Simulation summary

Q: What does r²SCAN give for SrAu6Al in P4/mmm?
A: The shortest Au–Al distance is 2.59 Å, the first-neighbor distance r(Au–Au) is 2.67 Å and the shortest Sr–Au distance is 3.23 Å.

Q: What does r²SCAN give for B2 LuIr?
A: The shortest Lu–Ir distance is 2.89 Å.

Q: What does r2SCAN+U give for Ba$_2$UPuO$_6$ in I4/m?
A: The shortest U–O distance is 2.16 Å, the shortest Pu–O distance is 2.32 Å and the shortest Ba–O distance is 2.78 Å.

Q: What does r²SCAN give for LiYO$_2$ in Pnma?
A: The shortest Li–O distance is 1.90 Å and the shortest Y–O distance is 2.20 Å.

Q: What does r²SCAN give for Zr$_3$In$_2$Al in P4/mmm?
A: The shortest Zr–Al distance is 2.97 Å, the first-neighbor distance r(In–In) is 3.11 Å and the first-neighbor distance r(Zr–Zr) is 3.11 Å.

Q: What does r²SCAN give for Ca2Al2Hf2O9 in Pbcn?
A: The shortest Al–O distance is 1.74 Å, the shortest Hf–O distance is 2.02 Å and the shortest Ca–O distance is 2.32 Å.

Q: What does r²SCAN give for Cs$_2$AgAu in Amm2?
A: The shortest Ag–Au distance is 2.85 Å, the shortest Cs–Ag distance is 3.59 Å and the shortest Cs–Au distance is 3.63 Å.

Q: What does r²SCAN give for HfZrTiNi$_2$Pd$_2$As$_4$ in Pm?
A: The shortest Ni–As distance is 2.33 Å, the shortest Pd–As distance is 2.44 Å, the shortest Zr–As distance is 2.60 Å, the shortest Ti–As distance is 2.62 Å and the shortest Hf–As distance is 2.69 Å.

Task: estimate the r²SCAN result for Mg$_5$PtIn in P4/mmm.
Answer: shortest Mg–Pt distance 2.69 Å, first-neighbor distance r(Mg–Mg) 2.89 Å and shortest Mg–In distance 3.10 Å

Q: What does r²SCAN give for Co$_5$Ga in C2/m?
A: The first-neighbor distance r(Co–Co) is 2.49 Å and the shortest Co–Ga distance is 2.52 Å.

Q: What does r²SCAN give for VRhB3 in Cmcm?
A: The first-neighbor distance r(B–B) is 1.72 Å, the shortest Rh–B distance is 2.15 Å and the shortest V–B distance is 2.31 Å.

Task: estimate the r²SCAN result for Ni$_3$BAs in C2/m.
Answer: first-neighbor distance r(B–B) 1.90 Å, shortest Ni–B distance 2.03 Å and shortest Ni–As distance 2.30 Å

Task: estimate the r²SCAN result for La$_3$Ru$_2$Ge$_7$ in Cmmm.
Answer: shortest Ru–Ge distance 2.44 Å and shortest La–Ge distance 3.13 Å

Task: estimate the r²SCAN result for CsCd13 in Fm-3c.
Answer: first-neighbor distance r(Cd–Cd) 2.90 Å and shortest Cs–Cd distance 4.04 Å

Task: estimate the r²SCAN result for BaMg$_2$In in P4/nmm.
Answer: shortest Mg–In distance 2.98 Å and shortest Ba–In distance 3.60 Å

Task: estimate the r2SCAN+rVV10 result for Ag$_3$PTe$_4$ in Pmn2$_1$.
Answer: shortest P–Te distance 2.47 Å and shortest Ag–Te distance 2.73 Å

Q: What does r²SCAN give for Pd$_8$In$_2$Bi in C2/m?
A: The shortest Pd–In distance is 2.71 Å and the shortest Pd–Bi distance is 2.75 Å.

Q: What does r2SCAN+U give for Rb2Pu3TiO12 in R-3?
A: The shortest Pu–O distance is 1.92 Å, the shortest Ti–O distance is 1.95 Å and the shortest Rb–O distance is 3.27 Å.

Q: What does r²SCAN give for Sr$_2$CaPd$_2$ in P4/mbm?
A: The first-neighbor distance r(Pd–Pd) is 2.84 Å, the shortest Ca–Pd distance is 3.17 Å and the shortest Sr–Pd distance is 3.23 Å.

Q: What does r²SCAN give for Sc$_2$Pd$_6$Al in R-3m?
A: The shortest Pd–Al distance is 2.38 Å and the shortest Sc–Pd distance is 2.87 Å.

Task: estimate the r²SCAN result for Sr$_2$Pd$_2$In$_3$ in C2/m.
Answer: shortest Pd–In distance 2.75 Å and shortest Sr–Pd distance 3.10 Å

Q: What does r²SCAN give for YZn$_5$ in P6/mmm?
A: The first-neighbor distance r(Zn–Zn) is 2.56 Å and the shortest Y–Zn distance is 3.04 Å.

Task: estimate the r²SCAN result for CaNi$_2$Zn$_2$ in I4/mmm.
Answer: shortest Ni–Zn distance 2.39 Å and shortest Ca–Zn distance 3.05 Å

Q: What does r²SCAN give for Pd$_2$NiGa in Fmmm?
A: The shortest Ni–Ga distance is 2.48 Å and the shortest Pd–Ga distance is 2.60 Å.

Q: What does r2SCAN+rVV10 give for LiTl$_2$RhBr$_6$ in P-3m1?
A: The shortest Rh–Br distance is 2.49 Å, the shortest Li–Br distance is 2.65 Å and the shortest Tl–Br distance is 3.39 Å.

Task: estimate the r²SCAN result for La$_6$PtAg in I4/mmm.
Answer: shortest La–Ag distance 3.22 Å, shortest La–Pt distance 3.22 Å and first-neighbor distance r(La–La) 3.55 Å

Q: What does r2SCAN+U+rVV10 give for RbLiFe2Cl8 in C2/m?
A: The shortest Fe–Cl distance is 2.19 Å, the shortest Li–Cl distance is 2.49 Å and the shortest Rb–Cl distance is 3.28 Å.

Task: estimate the r²SCAN result for TiCo$_4$Ga$_5$ in P4/mmm.
Answer: shortest Co–Ga distance 2.47 Å and shortest Ti–Ga distance 2.77 Å

Task: estimate the r²SCAN result for NbMoB$_3$ in Cmcm.
Answer: first-neighbor distance r(B–B) 1.79 Å, shortest Mo–B distance 2.28 Å and shortest Nb–B distance 2.42 Å

Q: What does r²SCAN give for ordered Cs$_{0.75}$Li$_{0.25}$F in C2/m?
A: The shortest Li–F distance is 1.87 Å and the shortest Cs–F distance is 2.89 Å.

Q: What does r²SCAN give for Ru$_3$IrGa$_4$ in Pmmm?
A: The shortest Ru–Ga distance is 2.58 Å and the shortest Ir–Ga distance is 2.60 Å.

Q: What does r²SCAN give for orthorhombic Al$_2$W$_3$O$_{12}$?
A: The shortest W–O distance is 1.77 Å and the shortest Al–O distance is 1.86 Å.